monoclinic Ta6Nb3Zn [P21/m] | DFT (r2SCAN) | plasma frequency: 3.10 eV | root-mean-square Fermi velocity: 2.57 ×10⁵ m/s | resistivity–mean free path product (ρλ): 14.6 ×10⁻¹⁶ Ω m² | lowest free-carrier plasma energy: 2.82 eV | ωp,max: 3.54 eV | ρ0λ along the best axis: 12.1 ×10⁻¹⁶ Ω m²
tetragonal Sc2MgGeC [P4/mmm] | DFT (r2SCAN) | plasma frequency: 1.94 eV | root-mean-square Fermi velocity: 5.56 ×10⁵ m/s | resistivity–mean free path product (ρλ): 74.4 ×10⁻¹⁶ Ω m² | lowest free-carrier plasma energy: 1.81 eV | ωp,max: 2.19 eV | ρ0λ along the best axis: 59.0 ×10⁻¹⁶ Ω m²
Sr2ZnSbS5 [Cmc21] | DFT (r2SCAN) | plasma frequency: 1.83 eV | root-mean-square Fermi velocity: 2.90 ×10⁵ m/s | resistivity–mean free path product (ρλ): 45.4 ×10⁻¹⁶ Ω m² | lowest free-carrier plasma energy: 1.64 eV | ωp,max: 1.95 eV | ρ0λ along the best axis: 38.1 ×10⁻¹⁶ Ω m²
monoclinic NiCo3Se8 [C2/m] | r²SCAN+rVV10 | plasma frequency: 3.74 eV | root-mean-square Fermi velocity: 4.11 ×10⁵ m/s | resistivity–mean free path product (ρλ): 16.3 ×10⁻¹⁶ Ω m² | lowest free-carrier plasma energy: 2.81 eV | ωp,max: 4.16 eV | ρ0λ along the best axis: 13.4 ×10⁻¹⁶ Ω m²
SrAg2InS4 [I-42m] | DFT (r2SCAN) | plasma frequency: 2.51 eV | root-mean-square Fermi velocity: 4.61 ×10⁵ m/s | resistivity–mean free path product (ρλ): 38.0 ×10⁻¹⁶ Ω m² | lowest free-carrier plasma energy: 0.54 eV | ωp,max: 3.05 eV | ρ0λ along the best axis: 26.1 ×10⁻¹⁶ Ω m²
tetragonal Y2Pt3AgGe4 [P-4m2] | DFT (r2SCAN) | plasma frequency: 5.12 eV | root-mean-square Fermi velocity: 6.76 ×10⁵ m/s | resistivity–mean free path product (ρλ): 13.3 ×10⁻¹⁶ Ω m² | lowest free-carrier plasma energy: 4.23 eV | ωp,max: 5.50 eV | ρ0λ along the best axis: 11.5 ×10⁻¹⁶ Ω m²
hexagonal SrRh6Sn3Si [P-6m2] | DFT (r2SCAN) | plasma frequency: 3.00 eV | root-mean-square Fermi velocity: 3.13 ×10⁵ m/s | resistivity–mean free path product (ρλ): 20.6 ×10⁻¹⁶ Ω m² | lowest free-carrier plasma energy: 2.92 eV | ωp,max: 3.04 eV | ρ0λ along the best axis: 18.9 ×10⁻¹⁶ Ω m²
orthorhombic Nb2Ni3Zn [Fmmm] | DFT (r2SCAN) | plasma frequency: 4.66 eV | root-mean-square Fermi velocity: 4.16 ×10⁵ m/s | resistivity–mean free path product (ρλ): 10.1 ×10⁻¹⁶ Ω m² | lowest free-carrier plasma energy: 3.88 eV | ωp,max: 5.90 eV | ρ0λ along the best axis: 6.85 ×10⁻¹⁶ Ω m²
orthorhombic Zr2Co2Al [Cmmm] | DFT (r2SCAN) | plasma frequency: 3.09 eV | root-mean-square Fermi velocity: 3.63 ×10⁵ m/s | resistivity–mean free path product (ρλ): 19.9 ×10⁻¹⁶ Ω m² | lowest free-carrier plasma energy: 1.65 eV | ωp,max: 3.65 eV | ρ0λ along the best axis: 14.1 ×10⁻¹⁶ Ω m²
tetragonal Ca2Pd3AgAs4 [P-4m2] | DFT (r2SCAN) | plasma frequency: 3.84 eV | root-mean-square Fermi velocity: 6.42 ×10⁵ m/s | resistivity–mean free path product (ρλ): 22.4 ×10⁻¹⁶ Ω m² | lowest free-carrier plasma energy: 2.69 eV | ωp,max: 4.30 eV | ρ0λ along the best axis: 17.7 ×10⁻¹⁶ Ω m²
monoclinic Mg16Al12Sn [Cm] | DFT (r2SCAN) | plasma frequency: 3.81 eV | root-mean-square Fermi velocity: 5.63 ×10⁵ m/s | resistivity–mean free path product (ρλ): 21.4 ×10⁻¹⁶ Ω m² | lowest free-carrier plasma energy: 3.71 eV | ωp,max: 3.91 eV | ρ0λ along the best axis: 19.9 ×10⁻¹⁶ Ω m²
orthorhombic Mn2Ir [Pnma] | DFT (r2SCAN) | plasma frequency: 2.99 eV | root-mean-square Fermi velocity: 3.26 ×10⁵ m/s | resistivity–mean free path product (ρλ): 18.8 ×10⁻¹⁶ Ω m² | lowest free-carrier plasma energy: 2.30 eV | ωp,max: 3.81 eV | ρ0λ along the best axis: 12.1 ×10⁻¹⁶ Ω m²
monoclinic ordered ZrGe0.5Si0.5 [P21/m] | DFT (r2SCAN) | plasma frequency: 3.35 eV | root-mean-square Fermi velocity: 5.79 ×10⁵ m/s | resistivity–mean free path product (ρλ): 26.7 ×10⁻¹⁶ Ω m² | lowest free-carrier plasma energy: 3.13 eV | ωp,max: 3.60 eV | ρ0λ along the best axis: 23.9 ×10⁻¹⁶ Ω m²
Cs4Au7Sn2 [R-3m] | DFT (r2SCAN) | plasma frequency: 2.33 eV | root-mean-square Fermi velocity: 5.33 ×10⁵ m/s | resistivity–mean free path product (ρλ): 51.8 ×10⁻¹⁶ Ω m² | lowest free-carrier plasma energy: 1.94 eV | ωp,max: 2.97 eV | ρ0λ along the best axis: 34.7 ×10⁻¹⁶ Ω m²
orthorhombic Sr2LaIn3 [Cmmm] | DFT (r2SCAN) | plasma frequency: 3.33 eV | root-mean-square Fermi velocity: 5.38 ×10⁵ m/s | resistivity–mean free path product (ρλ): 25.4 ×10⁻¹⁶ Ω m² | lowest free-carrier plasma energy: 2.99 eV | ωp,max: 3.49 eV | ρ0λ along the best axis: 21.6 ×10⁻¹⁶ Ω m²
cubic CaRh4In [F-43m] | DFT (r2SCAN) | plasma frequency: 4.40 eV | root-mean-square Fermi velocity: 4.36 ×10⁵ m/s | resistivity–mean free path product (ρλ): 11.5 ×10⁻¹⁶ Ω m²
orthorhombic Fe5Zn3 [Cmmm] | DFT (r2SCAN) | plasma frequency: 5.15 eV | root-mean-square Fermi velocity: 4.95 ×10⁵ m/s | resistivity–mean free path product (ρλ): 11.5 ×10⁻¹⁶ Ω m² | lowest free-carrier plasma energy: 4.58 eV | ωp,max: 5.51 eV | ρ0λ along the best axis: 9.72 ×10⁻¹⁶ Ω m²
LaCoCuAl5 [Imm2] | DFT (r2SCAN) | plasma frequency: 4.35 eV | root-mean-square Fermi velocity: 5.85 ×10⁵ m/s | resistivity–mean free path product (ρλ): 16.2 ×10⁻¹⁶ Ω m² | lowest free-carrier plasma energy: 3.92 eV | ωp,max: 4.68 eV | ρ0λ along the best axis: 13.3 ×10⁻¹⁶ Ω m²
monoclinic WRh6Pt [C2/m] | DFT (r2SCAN) | plasma frequency: 4.94 eV | root-mean-square Fermi velocity: 3.36 ×10⁵ m/s | resistivity–mean free path product (ρλ): 7.51 ×10⁻¹⁶ Ω m² | lowest free-carrier plasma energy: 4.68 eV | ωp,max: 5.28 eV | ρ0λ along the best axis: 6.62 ×10⁻¹⁶ Ω m²
rhombohedral Y4N3 [R-3m] | r²SCAN+rVV10 | plasma frequency: 2.82 eV | root-mean-square Fermi velocity: 4.93 ×10⁵ m/s | resistivity–mean free path product (ρλ): 31.0 ×10⁻¹⁶ Ω m² | lowest free-carrier plasma energy: 1.31 eV | ωp,max: 3.33 eV | ρ0λ along the best axis: 22.3 ×10⁻¹⁶ Ω m²
Y5SiS5 [C2/m] | DFT (r2SCAN) | plasma frequency: 2.85 eV | root-mean-square Fermi velocity: 6.28 ×10⁵ m/s | resistivity–mean free path product (ρλ): 38.6 ×10⁻¹⁶ Ω m² | lowest free-carrier plasma energy: 2.56 eV | ωp,max: 3.32 eV | ρ0λ along the best axis: 29.5 ×10⁻¹⁶ Ω m²
tetragonal LaIn2Pb [P4/mmm] | DFT (r2SCAN) | plasma frequency: 6.33 eV | root-mean-square Fermi velocity: 9.28 ×10⁵ m/s | resistivity–mean free path product (ρλ): 12.3 ×10⁻¹⁶ Ω m² | lowest free-carrier plasma energy: 6.22 eV | ωp,max: 6.55 eV | ρ0λ along the best axis: 11.6 ×10⁻¹⁶ Ω m²
L12 La3In | DFT (r2SCAN) | plasma frequency: 3.48 eV | root-mean-square Fermi velocity: 3.64 ×10⁵ m/s | resistivity–mean free path product (ρλ): 15.9 ×10⁻¹⁶ Ω m² | spin polarisation of the current: 7 %
monoclinic Li2MnVSe4 [P2/m] | DFT (r2SCAN) | plasma frequency: 1.66 eV | root-mean-square Fermi velocity: 2.53 ×10⁵ m/s | resistivity–mean free path product (ρλ): 49.0 ×10⁻¹⁶ Ω m² | lowest free-carrier plasma energy: 1.40 eV | ωp,max: 1.99 eV | ρ0λ along the best axis: 37.5 ×10⁻¹⁶ Ω m²
tetragonal Sc3Ni2Ru [P4/mmm] | DFT (r2SCAN) | plasma frequency: 4.50 eV | root-mean-square Fermi velocity: 4.60 ×10⁵ m/s | resistivity–mean free path product (ρλ): 12.1 ×10⁻¹⁶ Ω m² | lowest free-carrier plasma energy: 4.47 eV | ωp,max: 4.52 eV | ρ0λ along the best axis: 11.8 ×10⁻¹⁶ Ω m²
tetragonal MgCu6Si2 [P4/mmm] | DFT (r2SCAN) | plasma frequency: 6.25 eV | root-mean-square Fermi velocity: 8.37 ×10⁵ m/s | resistivity–mean free path product (ρλ): 11.1 ×10⁻¹⁶ Ω m² | lowest free-carrier plasma energy: 5.16 eV | ωp,max: 6.73 eV | ρ0λ along the best axis: 9.78 ×10⁻¹⁶ Ω m²
rhombohedral Sc4Rh2PdAg [R-3m] | DFT (r2SCAN) | plasma frequency: 4.82 eV | root-mean-square Fermi velocity: 5.19 ×10⁵ m/s | resistivity–mean free path product (ρλ): 11.4 ×10⁻¹⁶ Ω m²
La4Au3Ga [Pmm2] | DFT (r2SCAN) | plasma frequency: 3.14 eV | root-mean-square Fermi velocity: 3.53 ×10⁵ m/s | resistivity–mean free path product (ρλ): 19.5 ×10⁻¹⁶ Ω m² | lowest free-carrier plasma energy: 2.14 eV | ωp,max: 3.91 eV | ρ0λ along the best axis: 12.7 ×10⁻¹⁶ Ω m²
hexagonal Zr4Ti3 [P63/m] | DFT (r2SCAN) | plasma frequency: 2.13 eV | root-mean-square Fermi velocity: 1.92 ×10⁵ m/s | resistivity–mean free path product (ρλ): 23.4 ×10⁻¹⁶ Ω m² | lowest free-carrier plasma energy: 1.76 eV | ωp,max: 2.73 eV | ρ0λ along the best axis: 15.9 ×10⁻¹⁶ Ω m²
tetragonal HfIrPdZn [I-4m2] | DFT (r2SCAN) | plasma frequency: 5.11 eV | root-mean-square Fermi velocity: 7.64 ×10⁵ m/s | resistivity–mean free path product (ρλ): 14.6 ×10⁻¹⁶ Ω m² | lowest free-carrier plasma energy: 2.68 eV | ωp,max: 8.00 eV | ρ0λ along the best axis: 6.11 ×10⁻¹⁶ Ω m²
monoclinic Y3PdGe3 [C2/m] | DFT (r2SCAN) | plasma frequency: 2.48 eV | root-mean-square Fermi velocity: 3.50 ×10⁵ m/s | resistivity–mean free path product (ρλ): 29.6 ×10⁻¹⁶ Ω m² | lowest free-carrier plasma energy: 2.22 eV | ωp,max: 2.94 eV | ρ0λ along the best axis: 22.0 ×10⁻¹⁶ Ω m²
hexagonal LaRhZn [P-62m] | DFT (r2SCAN) | plasma frequency: 3.42 eV | root-mean-square Fermi velocity: 4.56 ×10⁵ m/s | resistivity–mean free path product (ρλ): 20.7 ×10⁻¹⁶ Ω m² | lowest free-carrier plasma energy: 3.29 eV | ωp,max: 3.68 eV | ρ0λ along the best axis: 18.9 ×10⁻¹⁶ Ω m²